the X2-YSO (10-1) surface (O termination above O and Y, from the bulk band edges) was studied in HSE06, where its surface electron affinity equals 1.6 eV. hexagonal lead(II) selenide (PbSe) (P6_3/mmc) was studied in r2SCAN+rVV10, where its n-type DOS effective mass equals 2.5 m_e, its effective conduction band density of states (300 K) equals 1e+20 cm⁻³, its energy difference between the first and second conduction bands equals 0.00 eV, its hole effective mass mp* equals 0.27 m_e, its hole DOS effective mass equals 0.74 m_e and its effective valence band density of states (300 K) equals 1.6e+19 cm⁻³. Measurements on PbSe (Fm-3m) find a hole mass of 0.34 m_e (300 K). Within r²SCAN, the tetragonal V8N (100) surface (P4_2/mnm) is found to have an electron work function of 4.8 eV. tetragonal Sc2IrPd (P4/mmm) was studied in r²SCAN, where its interband ε2 at 3 eV equals 6.5 and its interband ε2 at 5 eV equals 16. triclinic Sr16Mn8O29 (P1) was studied in r2SCAN+U, where its compression modulus equals 114 GPa. Within r²SCAN, SrAl2SiO3N2 (P212121) is found to have a compression modulus of 126 GPa. the tetragonal CuBO2 (110) surface (I-42d) (film thickness 6.1 Å) was studied in r²SCAN, where its valence band maximum below the vacuum level equals 5.2 eV. A neutral Al-on-Nb antisite (Al_Nb) in trigonal NbWAlC (P-3m1) (cell size N_atoms = 32) was studied in LDA, where its density of electronic states g(E) within roughly 0.4 eV on either side of the Fermi level equals 0.417 states/eV per atom. Within r²SCAN, monoclinic La2NiAuZn (P2_1/m) is found to have a density of states at the Fermi level of 0.87 per eV per atom. the corundum-type titanium sesquioxide (11-20) surface (R-3c) was studied in r²SCAN, where its electron work function equals 3.8 eV. In experiments on Ti2O3 (R-3c), the work function is 3.9 eV (single crystal, (10-12) face, UHV cleaved). crystalline TaWN2 on top of a-HfSiO4, interfacial oxygen 7 nm⁻² was studied in r2SCAN with HSE06 band edges (remark: a learned potential made the glass; doubtful), where its p-type barrier height equals 3.191 eV. Within r²SCAN, rhombohedral Zr2WCr3 (R-3m) is found to have a density of electronic states g(E) within roughly 0.4 eV on either side of the Fermi level of 0.706 states/eV per atom. Ba2SrCaPt (P4/mmm) was studied in r²SCAN, where its bandwidth of hyperbolic dispersion equals 0.00 eV and its mean imaginary part of the interband dielectric function from 800 to 2500 nm equals 23. orthorhombic MgAlNOF6 (Ima2) was studied in BSE on r2SCAN, where its oxygen K-edge XANES linear dichroic signal equals 10.94 Mb and its Bethe-Salpeter exciton binding energy Eb of the first O 1s absorption peak equals 7.3 eV. A randomly mixed alloy of Y0.25La0.75B6 (Pm-3m) was studied in r²SCAN, where its enthalpy of formation equals -0.6 eV atom⁻¹. Within r2SCAN+rVV10, C8H7KO2Se (P21/c) is found to have an electron mass 15° off the a-axis of 14 m_e, an electron effective mass along [010] of 23 m_e and a me* at 15° from the ab-plane normal of 44 m_e. orthorhombic Pt5Zn2Sn (Pbam) was studied in r²SCAN, where its density of states at the Fermi level equals 0.18 per eV per atom. rhombohedral Mg6CoO7 (R-3) was studied in HSE06, where its static relative permittivity equals 10. Within rMS-RPBEl, orthorhombic Bi4TeSO12 (C222) (remark: doubtful: the cell and its end members may not have kept one structure) is found to have an enthalpy of mixing ΔH_mix from the Ccce end members Bi2TeO6 and Bi2SO6 of 21.48 meV atom⁻¹. hexagonal ZrPtGa (P-62m) was studied in r²SCAN, where its Pt–Ga nearest-neighbor distance equals 2.60 Å and its Zr–Pt nearest-neighbor distance equals 2.83 Å. Within HSE06, a substitutional Ga impurity at the Mg site next to a substitutional Ga impurity at the Mg site (Ga_Mg–Ga_Mg) in B1 magnesia is found to have a metastable transition level ε(-/2-) measured from the VBM of 5.77 eV and a metastable transition level ε(-/2-) measured down from the CBM of 0.77 eV. Within r2SCAN+rVV10, orthorhombic LiAuThTe3 (Cmcm) is found to have a hole DOS effective mass of 1.8 m_e, an effective valence band density of states (300 K) of 6.1e+19 cm⁻³ and an energy separation ΔE to the next valence band of 0.28 eV. hexagonal YIr2Al3 (P6/mmm) was studied in r²SCAN, where its Vzz(Y) equals 13.6 ×10²¹ V/m², its Y-site field-gradient asymmetry parameter equals 0.00, its Vzz(Al) equals 3.93 ×10²¹ V/m², its Al-site field-gradient asymmetry parameter equals 0.80, its absolute value of the nuclear quadrupole coupling constant of aluminum equals 13.9 MHz and its highest zero-field quadrupole resonance frequency of the Al nuclei equals 3.81 MHz. tetragonal La2Rh3AuGa4 (P-4m2) was studied in r²SCAN, where its bare Drude plasma energy equals 4.21 eV, its lowest principal unscreened plasma frequency equals 2.81 eV, its lowest-energy plasmon equals 12.92 eV, its localized surface plasmon resonance quality factor −ε1/ε2 at 633 nm equals 0.07, its solar energy absorption of an opaque layer equals 38 % and its daylight transmission at 10 nm thickness equals 26 %.